DFT results

r2SCAN predicts that monoclinic ordered Y2Si2.5Ge0.5 (C2/m, monoclinic) (+0.5% strain applied along the [001] axis) has a longest Si bond length in the first coordination shell of 3.021 Å and a mean strain normal to the load axis of -0.107 %. r2SCAN gives orthorhombic ordered Ge1.5Si0.5C (Imm2, orthorhombic) (pressure: 5 GPa) a longest Si bond length in the first coordination shell of 2.307 Å and a relative volume change of -4.145 %.